Computed values

[r2SCAN + spin-orbit coupling] Cs3ZnCl5 (I4/mcm): valence-band spin splitting = 0.00 meV, VB spin-splitting coefficient α = 0.00 eV Å, conduction-band spin splitting Δc = 0.00 meV, linear spin-splitting coefficient of the conduction band = 0.00 eV Å
[r2SCAN+rVV10] Tl3Pb2US6 (C2/m): Vzz(Pb) = -2.62 ×10²¹ V/m², ηQ(Pb) = 0.57